Computed values

formula  symmetry  case  method  remark  result
CoPt$_5$Si$_3$ (cobalt platinum silicide)  #119  -  PBEsol+SOC  -  average DOS within approximately ±0.2 eV of the Fermi level 0.227 states/eV per atom
Zr$_3$Se$_4$Te$_2$  #164  -  r2SCAN-L  -  calculated E$_g$ 0.00 eV
Ag$_2$BiInS$_4$ (silver bismuth indium sulfide)  #31  -  r2SCAN+rVV10  -  elastic shear modulus 10.2 GPa; Young's modulus of elasticity 28.3 GPa; lateral contraction ratio ν 0.39; density ρ 5.57 g/cc; bulk modulus (K) 32.6 GPa; universal elastic anisotropy (A$_U$) 2.1
Mn3SiO4F2  Pnma  -  r2SCAN+U  -  m$_h$* (∥ b) 1.7 m0; m*$_h$,∥c 9.2 m0
Zr$_2$MnFe intermetallic  #123  -  r2SCAN meta-GGA  -  mean Zr Bader volume 16.0 Å³; mean Mn Bader volume 20.1 Å³; mean Fe Bader volume 18.9 Å³
Na2Ti3O7-type lithium trititanate  -  -  r2SCAN meta-GGA  -  wavenumber of the most intense infrared band 459 cm⁻¹; integrated molar absorption coefficient of the strongest IR band 4603 km/mol; combined IR intensity of all vibrational modes 16665 km/mol; frequency of the highest polar LO mode 968 cm⁻¹
ferroelectric orthorhombic hafnium oxide  -  F–Si defect pair (FO–SiHf)  PBE0  some electrons of F_O–Si_Hf(-3) may be the host's own  complex binding energy for F$_\text{O}$′ + Si$_\text{Hf}$′′ ⇌ (F$_\text{O}$-Si$_\text{Hf}$)′′′ (positive = bound) 0.90 eV
PaFeNiH6  P-6m2  -  r2SCAN meta-GGA  -  magnetic moment 0.05 μB/atom